{"formula": "NaAlSe2", "sg": "I4/mcm", "xc": "DFT-r2SCAN", "net magnetization [Bohr magnetons per atom]": 0.00}
{"formula": "Cu4 Gd4 Rb2 S9", "sg": "C2/m", "xc": "DFT-r2SCAN", "energy above the convex hull [meV atom⁻¹]": 5, "energy of cohesion [eV/atom]": 4.77, "density [g/cm3]": 5.29}
{"formula": "BaSrAl4S4Se4", "sg": "C222", "case": "at 6 GPa", "xc": "DFT (LDA)", "calculated band gap E_g [eV]": 3.17}
{"formula": "In1 Se4 Zr2", "sg": "P2/m", "xc": "MACE-MPA-0 (machine-learned potential)", "formation energy [eV/atom]": -1.16}
{"formula": "Br4 In2 K1 Tl1", "sg": "P2/m", "xc": "r²SCAN+rVV10", "mean atoms-in-molecules (AIM) charge on K [e]": 0.84, "mean atoms-in-molecules (AIM) charge on Tl [e]": 0.66, "mean atoms-in-molecules (AIM) charge on In [e]": 0.72, "mean atoms-in-molecules (AIM) charge on Br [e]": -0.73}
{"formula": "As3 K1 Mg4", "sg": "P4/mmm", "xc": "DFT-PBEsol", "remark": "without LO-TO splitting", "highest-frequency Γ mode without LO–TO splitting [1/cm]": 310}
{"formula": "Bi3 Mg2 O14 Sb3", "sg": "R-3m", "xc": "DFT-r2SCAN", "mean atoms-in-molecules (AIM) charge on Bi [e]": 2.01, "mean atoms-in-molecules (AIM) charge on Mg [e]": 1.77, "mean atoms-in-molecules (AIM) charge on Sb [e]": 3.09, "mean atoms-in-molecules (AIM) charge on O [e]": -1.35}
{"formula": "rhombohedral calcium carbonate (21-34) covered by tetragonal copper aluminum disulfide (110)", "xc": "r²SCAN+rVV10 with HSE06 band edges", "valence band offset (CuAlS₂ relative to CaCO₃) [eV]": 3.09, "conduction band offset (CuAlS₂ relative to CaCO₃) [eV]": -0.90}
{"formula": "Al2 Ir1 Pd1 Sn2 Y3", "sg": "Amm2", "xc": "DFT-r2SCAN", "per-atom electron population of the occupied Al(3p) states": 2.2, "centre of gravity of the occupied Al 3p states with respect to the Fermi energy [eV]": -3.23, "per-atom electron population of the occupied Sn(5s) states": 1.3, "centre of gravity of the occupied Sn 5s states with respect to the Fermi energy [eV]": -7.71, "per-atom electron population of the occupied Sn(5p) states": 3.1, "centre of gravity of the occupied Sn 5p states with respect to the Fermi energy [eV]": -2.36}
{"formula": "SrPd4O8", "sg": "R-3m", "xc": "DFT-r2SCAN", "band gap pressure coefficient [meV/GPa]": -22.7, "calculated band gap volume deformation potential [eV]": 1.75, "calculated rate of change of the minimum vertical gap with the natural logarithm of volume [eV]": 1.62, "volume dependence of the magnetic moment, ∂ln m/∂ln V": 0.06, "inverse volume compressibility [GPa]": 77.2}
{"formula": "Mg1 Rb6 S4", "sg": "P6₃mc", "xc": "r²SCAN+rVV10 shifted to the HSE06 gap", "photon energy hν at the 1 per micron onset of direct absorption [eV]": 3.17, "calculated absorption onset energy minus bandgap [eV]": 0.24, "photon energy hν at the 10 per micron onset of direct absorption [eV]": 4.04, "absorption coefficient at 589 nm from direct transitions [per μm]": 0.00, "ideal solar conversion efficiency of a 0.5 micron thick PV cell without phonon-assisted absorption [%]": 2.8}
{"formula": "ordered Sr₀.₅Ca₀.₅Au₃", "sg": "Pm-3", "xc": "DFT-r2SCAN", "NN Au–Au separation [Å]": 2.74, "first-neighbor distance r(Ca–Au) [Å]": 3.09, "first-neighbor distance r(Sr–Au) [Å]": 3.11}
{"formula": "La3 N1 O1 S2", "sg": "C2/m", "case": "absolute temperature 600 K", "xc": "DFT-r2SCAN", "upper cut-off frequency enclosing 50% of the integrated spectral thermal conductivity κ(ω) for 100 nm grains [1/cm]": 58, "upper cut-off frequency enclosing 90% of the integrated spectral thermal conductivity κ(ω) for 100 nm grains [1/cm]": 141}
{"formula": "PbSe", "sg": "Cm", "xc": "r²SCAN+rVV10 shifted to the HSE06 gap", "calculated absorption onset energy minus bandgap [eV]": 0.13, "photon energy hν at the 10 per micron onset of direct absorption [eV]": 2.12, "absorption coefficient at 589 nm from direct transitions [per μm]": 9.1, "ideal solar conversion efficiency of a 0.5 micron thick PV cell without phonon-assisted absorption [%]": 28.3}
{"formula": "Al2 Au7 Cu2", "sg": "C2/m", "xc": "DFT-r2SCAN", "C_abs/V of a small sphere in water (400–700 nm) [μm²/μm³]": 25, "C_abs/V of a small sphere in water (700–1350 nm) [μm²/μm³]": 2.8}
{"formula": "Cl6 Cs1 Na1 Zr1", "sg": "P-31c", "xc": "r²SCAN+rVV10", "electron effective mass m_n* (density of states) [m_0]": 13, "N_c at room temperature [cm^-3]": 1.2e+21, "gap to the next-higher conduction band [eV]": 0.00, "valence-band hole effective mass [m_0]": 25, "density-of-states mass m_d* for holes [m_0]": 23, "effective valence band density of states (300 K) [cm^-3]": 2.7e+21}
{"formula": "Co1 Ta2", "sg": "I4/mcm", "xc": "DFT-r2SCAN", "11 component of the elastic stiffness tensor in Voigt notation [GPa]": 363, "12 component of the elastic stiffness tensor in Voigt notation [GPa]": 201, "13 component of the elastic stiffness tensor in Voigt notation [GPa]": 150, "33 component of the elastic stiffness tensor in Voigt notation [GPa]": 404, "44 component of the elastic stiffness tensor in Voigt notation [GPa]": 81.8, "66 component of the elastic stiffness tensor in Voigt notation [GPa]": 54.0}
{"formula": "amorphous In₂O₃-ZnO (41.8 mol% In₂O₃, balance ZnO)", "xc": "r²SCAN+rVV10", "remark": "a learned potential made the glass; this method failed its lab check; its conductivities tend to be low", "AF thermal conductivity at room temperature [W/mK]": 0.781, "thermal diffusivity D at room temperature [mm²/s]": 0.306}
{"formula": "Li2 P2 S6", "sg": "C2/m", "xc": "DFT-r2SCAN", "electron effective mass m_n* (density of states) [m_0]": 1.8, "N_c at room temperature [cm^-3]": 6.1e+19, "gap to the next-higher conduction band [eV]": 0.78, "valence-band hole effective mass [m_0]": 1.2, "density-of-states mass m_d* for holes [m_0]": 1.4, "effective valence band density of states (300 K) [cm^-3]": 4.3e+19}
{"formula": "Cl1 Cu2 Hg1 I3", "sg": "Cm", "xc": "r²SCAN+rVV10", "volume [Å3/atom]": 30.3}
{"formula": "langasite-type La₃Zn₃Ge₂SbO₁₄", "xc": "DFT-r2SCAN", "NLO coefficient d_powder [pm/V]": 1.85, "max. d_SHG (all polarizations parallel) [pm/V]": 2.69, "nonlinear optical Miller delta δ_M [pm/V]": 0.091}
{"formula": "As1 Ga1 O1 Sr1", "sg": "P6₃mc", "xc": "DFT-r2SCAN", "energy above the convex hull [meV atom⁻¹]": 0.0, "energy of cohesion [eV/atom]": 4.39, "density [g/cm3]": 4.97}
{"formula": "At1 Bi1 S1", "sg": "P2₁/m", "xc": "r²SCAN+rVV10", "calculated min. direct gap [eV]": 1.730}
{"formula": "crystalline MoTa on amorphous ZrO2 with 7 O/nm² between them", "xc": "DFT-r2SCAN", "remark": "a learned potential made the glass; this method failed its lab check", "effective work function of the metal on the dielectric [eV]": 4.138}
{"formula": "AlRuO3", "sg": "R32", "case": "(10-11) surface", "xc": "DFT-r2SCAN", "specific surface energy [J/m^2]": 2.13}
{"formula": "amorphous Fe70B24W6", "xc": "DFT-r2SCAN", "remark": "a learned potential made the glass", "harmonic heat capacity at 100 K [J g⁻¹ K⁻¹]": 0.198, "harmonic heat capacity at 150 K [J g⁻¹ K⁻¹]": 0.287, "harmonic heat capacity at 200 K [J g⁻¹ K⁻¹]": 0.342, "harmonic heat capacity at 250 K [J g⁻¹ K⁻¹]": 0.377, "harmonic heat capacity at room temperature [J g⁻¹ K⁻¹]": 0.401, "harmonic heat capacity at 400 K [J g⁻¹ K⁻¹]": 0.429}
{"formula": "Au3 Pt1", "sg": "P4/mmm", "case": "in the NiAu₃ lattice", "xc": "DFT-PBEsol", "lowest q = 0 optical phonon frequency ν_opt (minus sign if imaginary) [1/cm]": 95.96}
{"formula": "MAX-phase Ti₂GaN", "xc": "PBEsol+DMFT at 600 K", "magnetic-ion character at the poorer band edge in DMFT, set to 0 if gapless or if a wide band determines the gap [%]": 0.00}
{"formula": "LiHI3", "sg": "P-1", "xc": "r²SCAN+rVV10", "density-of-states mass m_d* for holes [m_0]": 4.2, "effective valence band density of states (300 K) [cm^-3]": 2.1e+20, "splitting of the top two valence bands [eV]": 0.01}
{"formula": "Cu3 Ge1 O4", "sg": "I-42m", "xc": "DFT-r2SCAN", "formation energy [eV/atom]": -0.93}
{"formula": "Mg2 N2 Zn1", "sg": "I4/mmm", "case": "+2% [100] uniaxial strain", "xc": "DFT-PBEsol", "calculated min. direct gap [eV]": 0.397}
{"formula": "Ca2 Ni1 O6 Pt1", "sg": "C2/m", "xc": "r²SCAN+U", "magnitude of the spin contribution to the nickel magnetic moment in the presence of SOC [μ_B]": 1.57, "magnitude of the spin contribution to the platinum magnetic moment in the presence of SOC [μ_B]": 0.35, "magnitude of the spin contribution to the oxygen magnetic moment in the presence of SOC [μ_B]": 0.11, "total spin mag. moment incl. SO coupling [μB per formula unit]": 0.49}